Simulation summary

## FeCoB₂ (P2₁/m), P21/m order with 40% unlike pairs
DFT (PBEsol) results
net magnetic moment μ: 0.19 μB/atom

## chalcopyrite MgSiAs2 (I-42d), Li on Mg's site
the study of a defect (r²SCAN, against HSE06's band edges) results
defect formation energy at mid-gap under the most favorable growth conditions: 0.34 eV

## C16H30N2NiO10 (P-1)
r²SCAN+rVV10 results
average QTAIM atomic volume of N: 8.3 Å³
average QTAIM atomic volume of H: 5.4 Å³
average QTAIM atomic volume of Ni: 8.9 Å³
average QTAIM atomic volume of C: 7.6 Å³
average QTAIM atomic volume of O: 15.7 Å³

## Cs₇Fe₄Te₈ (Cc)
r²SCAN+rVV10 results
maximum sphere-projected spin moment: 3.30 μ_B
average spin splitting within 1 eV below the valence band maximum: 0.010 eV
average spin splitting in the lowest 1 eV of unoccupied states: 0.007 eV
total energy of the lowest non-AM ordering minus that of the lowest AM ordering: 0.2 meV per magnetic atom

## AgPS (Pnma)
r²SCAN + SOC results
remark: The undoped crystal's own electrons and holes change the coefficient by 10 μV/K or more up to 10¹⁹ per cm³ at 600 K and up to 10²⁰ at 900 K, and the second set's often at heavier doping and lower temperature too. Those values, of which some even have their sign reversed, hang on the gap, and on giving electrons and holes the same relaxation time. r2SCAN usually makes a gap too narrow. HSE06 gives these bands a gap of 0.89 eV
intrinsic a-axis thermopower at room temperature: 534 uV/K
intrinsic a-axis thermopower at 600 K: 356 uV/K
intrinsic a-axis thermopower at 900 K: 298 uV/K
Sb (undoped, 300 K): -118 uV/K
Sb (undoped, 600 K): -132 uV/K
Sb (undoped, 900 K): -130 uV/K

## Fe3Co4Pt (P4/mmm)
r2SCAN meta-GGA results
ε2^inter(3 eV): 20
ε2^inter(5 eV): 4.9

## CePt2GeSi (P4/nmm)
r2SCAN meta-GGA results
electric field gradient Vzz at Ge: -7.50 ×10²¹ V/m²
EFG asymmetry parameter η at the Ge site: 0.02
magnitude of CQ(Ge): 35.6 MHz
highest NQR transition frequency for Ge: 5.93 MHz
electric field gradient Vzz at Si: -0.94 ×10²¹ V/m²
EFG asymmetry parameter η at the Si site: 0.05

## K₂CeTeO₆ (Fm3̄m)
r2SCAN meta-GGA results
convex hull distance ΔE_hull: 0.0 meV/atom
cohesive energy per atom: 4.75 eV/atom
density: 5.08 g/cc
formation energy per atom including spin-orbit coupling: -2.242 eV/atom

## hexagonal perovskite Ba₅Ta₄O₁₅, K substituting for Ba, site 1a at 0 0 0
r²SCAN with HSE06 band edges results
remark: further charges may be stable
0–0 transition energy for electron capture starting from charge state 0: 3.69 eV
reorganisation energy λ for electron capture by a centre of charge 0: 1.32 eV
average phonon energy ⟨ħω⟩ for electron trapping at a defect of charge 0: 48 meV
lower bound on the Huang–Rhys factor S for electron capture in charge state 0: 27.5
classical NMP barrier (e⁻ capture, initial charge state 0): 1.07 eV
emission maximum assuming radiative electron capture by a center of charge 0: 2.37 eV

## Ca₂LaZn₂Si₂ (R3̄m)
r²SCAN+rVV10 results
density of electronic states at εF: 0.53 per eV per atom

## SrBiFeTiO₆ (R3)
r²SCAN+U results
formation enthalpy: -2.48 eV/atom

## Ti₃O₃N₂ (Cm), C substituting for O, site 2a at 0.11 0 0.18, in equilibrium with the phases into which the crystal would decompose
r²SCAN with HSE06 band edges results
remark: further charges may be stable
defect formation energy at the valence band maximum (q = +4): -5.18 eV
defect formation energy at the valence band maximum (q = -2): 7.47 eV

## disodium cyanamide (C2/m), free holes
HSE06 + SOC results
absolute Seebeck coefficient S(T = 300 K) at doping level N = 1e+18 cm⁻³: 716 uV/K
absolute Seebeck coefficient S(T = 300 K) at doping level N = 1e+19 cm⁻³: 520 uV/K
absolute Seebeck coefficient S(T = 300 K) at doping level N = 1e+20 cm⁻³: 333 uV/K
absolute Seebeck coefficient S(T = 300 K) at doping level N = 1e+21 cm⁻³: 189 uV/K

## Hf₆MoZn₅ (Cmmm)
r2SCAN meta-GGA results
distance between the nearest hafnium and zinc atoms: 2.80 angstrom
distance between the nearest hafnium and molybdenum atoms: 2.83 angstrom

## C₆H₁₈O₆OsP₃S₆ (C2/c)
r²SCAN+rVV10 results
per-atom electron population of the occupied Os(5d) states: 6.7
Os 5d-band center vs. VBM (occupied states): -2.25 eV
per-atom electron population of the occupied H(1s) states: 0.6
H 1s-band center vs. VBM (occupied states): -6.32 eV
per-atom electron population of the occupied C(2p) states: 3.0
C 2p-band center vs. VBM (occupied states): -6.93 eV

## Cu₂CdGeTe₄(001) (I4̄2m)/BaZrN₂(001) (P4/nmm) interface
r²SCAN+rVV10 results
work of separation W_sep: 1.11 J m-2
shortest nearest-neighbor distance across the interface: 1.89 angstrom
interface dipole (ID): 2.11 eV

## ReOF₃ (P4₂/mnm)
r²SCAN+rVV10 results
ε2^inter(3 eV): 0.45
ε2^inter(5 eV): 1.9

## Ba₂RhOF₆ (Cc)
r2SCAN meta-GGA results
splitting between the top valence band and the next same-spin band: 0.14 eV

## PtSeS/Mo₀.₂₅W₀.₇₅Te₂ bilayer
HSE06 with r²SCAN's spin-orbit shift results
computed band gap of Mo₀.₂₅W₀.₇₅Te₂: 1.22 eV
computed band gap of PtSeS: 2.11 eV

## TiPt₂S₂Se₄ (P3m1), at 1 GPa
r²SCAN+D3(BJ) results
lowest q = 0 optical phonon frequency ν_opt (minus sign if imaginary): 26.71 cm^-1

## Mn₂C (Pnnm)
r2SCAN meta-GGA results
shear modulus: 81 GPa

## perovskite SrIrO₃(001) surface, 11.0 Å film
HSEsol+SOC results
remark: doubtful: this k-mesh is coarse for a metal
surface electron affinity: 5.07 eV

## CaLu₂O₄ (Pnma), at 300 K
r2SCAN meta-GGA results
upper cut-off frequency enclosing 50% of the integrated spectral thermal conductivity κ(ω) for 100 nm grains: 80 cm^-1
upper cut-off frequency enclosing 90% of the integrated spectral thermal conductivity κ(ω) for 100 nm grains: 211 cm^-1

## ZnSnP₂(110) (I4̄2d)/BeTe(110) (F4̄3m) interface
r²SCAN+rVV10 results
ideal work of separation: 1.53 J m-2
distance between the closest film and substrate atoms: 2.12 angstrom
interfacial dipole step Δ_dip: 0.12 eV